Simulation summary

formula, symmetry, case, measured, method, remark, result
LiGeSbTe3, P3m1, -, -, r²SCAN+rVV10, -, volume per atom 27.6 Å³/atom
Fm-3m Au(111) on P63/mmc InGaO3(0001), -, -, -, r²SCAN+rVV10, -, shortest interfacial contact distance 2.29 Å; interface dipole potential 0.57 eV
Ga2HgAgO4, P-6m2, -, -, rSCAN, doubtful: it includes the strain energy of another functional's geometry, heat of formation -1.39 eV atom⁻¹
Fe2Nb3, P4/mmm, -, -, r²SCAN + spin-orbit coupling, -, magnetocrystalline anisotropy constant 0.27 MJ/m³; anisotropy energy E_ani 0.066 meV per magnetic atom; μ₀H_a 2.0 T; magnetic hardness parameter √(K/(μ₀M_s²)) 1.69; theoretical (BH)_max 24 kJ/m³; spin-only magnetisation 0.35 T
BeMnSi2O6, C2/c, -, -, r²SCAN+U, -, AFM–PM transition temperature TN 5.8 K; mean-field critical temperature 11 K; asymptotic Curie temperature 6.1 K; magnon energy bandwidth 2.1 meV; highest magnon speed 0.19 km s⁻¹; slowest magnon speed 0.16 km s⁻¹
NpCa2K2O6, C2/m, -, -, r²SCAN, -, E above hull 20 meV/atom; cohesive energy (E_coh) 5.36 eV atom⁻¹; crystal density 4.31 g/cc; spin-orbit-corrected formation energy per atom -2.909 eV atom⁻¹
U3CrLi3S8, R-3m, -, -, r²SCAN, -, nearest-neighbour bond length d(Cr–S) 2.51 Å; nearest-neighbour bond length d(Li–S) 2.69 Å; nearest-neighbour bond length d(U–S) 2.75 Å
Pbca ZnSb(010) on I-42d CuGaSe2(101), -, -, -, r²SCAN+rVV10, -, ideal work of separation 0.53 J m-2; shortest interfacial contact distance 2.40 Å; interface dipole potential -0.57 eV
ordered Ge0.5Si2.5C, I-4, -, -, GGA-PBEsol, -, volume per atom 14.6 Å³/atom
NdSb2, Cmce, -, -, r²SCAN+rVV10, -, L* value 71; CIE 1976 a* coordinate 3; yellowness (b*) 1; C* (CIELAB color) 3
super-Cmcm InSb, -, -, -, r²SCAN+rVV10, -, nearest-neighbour spacing d(Sb–Sb) 2.88 Å; nearest-neighbour bond length d(In–Sb) 3.00 Å
BiPmO4, C2/c, -, -, r²SCAN shifted to the HSE06 gap, -, "refractive index (589 nm, nearly ⊥ bc plane) 2.33; real part of the refractive index for E ∥ b at 589 nm 2.33; index of refraction at 589 nm for light polarized 3° from the c-axis 2.42"
TiTa3Nb6, P21/m, -, -, r²SCAN, -, free-carrier plasma frequency 4.15 eV; √⟨v_F²⟩ 2.94 ×10⁵ m/s; ρλ 9.79 ×10⁻¹⁶ Ω m²; minimum plasma frequency 3.85 eV; plasma frequency along the direction where it is highest 4.55 eV; product of resistivity and electron mean free path along the most favourable axis 9.36 ×10⁻¹⁶ Ω m²
Cs3Pb2CdBr9, P-3m1, -, -, r²SCAN shifted to the HSE06 gap + spin-orbit coupling, -, "calculated excess of the optical onset over the energy gap 0.28 eV; E_onset (direct absorption, α = 10/μm) 2.83 eV; direct optical absorption coefficient α at λ = 589 nm 0.00 per μm; theoretical maximum power conversion efficiency of a 0.5 μm thick solar cell from direct absorption 7.7 %"
S substituting for Ge at the Al(001)/Ge(001) interface, -, 1.55×10¹⁴ per cm², -, HSE, another sort of site lies lower; an idealized interface; the same calculation in r2SCAN failed its lab check, electron Schottky barrier height 0.30 eV; SBH for holes 0.45 eV
SnSbO4, Cmmm, -, -, r²SCAN shifted to the HSE06 gap, -, "calculated excess of the optical onset over the energy gap 0.89 eV; E_onset (direct absorption, α = 10/μm) 2.16 eV; direct optical absorption coefficient α at λ = 589 nm 2.3 per μm; theoretical maximum power conversion efficiency of a 0.5 μm thick solar cell from direct absorption 10.2 %"
InNdBa2S5, Cmc2_1, -, -, r²SCAN+rVV10, 4f levels left out, calculated band gap Eg 2.00 eV
Sn2Ge, C2/m, (011) slab, -, r²SCAN, -, surface energy σ 0.78 J m-2
RhTl2K3O6, C2/m, -, -, r²SCAN shifted to the HSE06 gap, -, index of refraction at 589 nm for light polarized perpendicular to the ab-plane 2.14; real part of the refractive index for E ∥ b at 589 nm 2.95; refractive index along the a axis at 589 nm 2.96
InCoIrHf, F-43m, "(110) slab, 4.5 Å film", -, HSE, doubtful, mean density of states in a window of roughly ±0.2 eV centred on EF 0.399 states/eV per atom
RbK2NaI4, P2/m, -, -, GGA-PBEsol, -, "speed of sound (shear waves, polycrystal) 1.352 km s⁻¹; θD^el 129.2 K"
Re2W2ScC4, P-3m1, -, -, r²SCAN, -, volume per atom 11.0 Å³/atom
Ag2SeF6, C2/m, conduction electrons, -, r²SCAN + spin-orbit coupling, -, Seebeck coefficient α for a doping density of 1e+18/cm³ at 900 K -772 μV K⁻¹; Seebeck coefficient α for a doping density of 1e+19/cm³ at 900 K -574 μV K⁻¹; Seebeck coefficient α for a doping density of 1e+20/cm³ at 900 K -378 μV K⁻¹; Seebeck coefficient α for a doping density of 1e+21/cm³ at 900 K -194 μV K⁻¹
AlIrSc, Pnma, -, -, r²SCAN, -, average QTAIM charge of Sc 1.62 e; average QTAIM charge of Ir -3.33 e; average QTAIM charge of Al 1.71 e
Rh2FeLa6, P2_1/c, -, -, r²SCAN, -, Vzz(Fe) -3.67 ×10²¹ V/m²; electric field gradient asymmetry η at the iron nucleus 0.41; Vzz(Rh) -9.82 ×10²¹ V/m²; electric field gradient asymmetry η at the rhodium nucleus 0.21
RhFeYGe2, I-4m2, -, -, r²SCAN, -, Vzz(Y) -2.86 ×10²¹ V/m²; electric field gradient asymmetry η at the yttrium nucleus 0.31; Vzz(Fe) 1.68 ×10²¹ V/m²; electric field gradient asymmetry η at the iron nucleus 0.23; Vzz(Rh) -1.63 ×10²¹ V/m²; electric field gradient asymmetry η at the rhodium nucleus 0.92
TaLiOF4, P4/n, -, -, r²SCANh, -, high-frequency dielectric constant ε∞ 2.45; lowest optical phonon frequency at Γ 49 cm-1; maximum zone-center phonon frequency with LO-TO splitting 936 cm-1
AgRh2La2, P4/mbm, -, -, r²SCAN, -, La 5d partial density of states at the Fermi level per eV per La atom 0.66; La 4f partial density of states at the Fermi level per eV per La atom 0.066; Rh 4d partial density of states at the Fermi level per eV per Rh atom 0.38; Ag 4d partial density of states at the Fermi level per eV per Ag atom 0.067
Zn3Fe2Se6O18, P2_1/c, -, Zn3Fe2Se6O18 (monoclinic): density 4.46 g/cm³ (calculated from X-ray cell), r²SCAN+U, -, E above hull 0.0 meV/atom; crystal density 4.44 g/cc
W4C3, R3m, -, -, BEEF-vdW, -, mean density of states in a window of roughly ±0.2 eV centred on EF 0.475 states/eV per atom
Au2AgCa5, I4/mcm, -, -, r²SCAN, -, free-carrier plasma frequency 2.95 eV; √⟨v_F²⟩ 4.06 ×10⁵ m/s; ρλ 24.3 ×10⁻¹⁶ Ω m²; minimum plasma frequency 2.81 eV; plasma frequency along the direction where it is highest 3.01 eV; product of resistivity and electron mean free path along the most favourable axis 23.5 ×10⁻¹⁶ Ω m²
tetragonal scheelite VBiO4, -, vanadium-on-Bi antisite, -, HSE, -, (2+/+) defect level above the top of the valence band 0.76 eV; (2+/+) defect level below the bottom of the conduction band 2.53 eV; (+/0) defect level above the top of the valence band 1.33 eV; (+/0) defect level below the bottom of the conduction band 1.95 eV; (0/−) defect level above the top of the valence band 2.29 eV; (0/−) defect level below the bottom of the conduction band 0.99 eV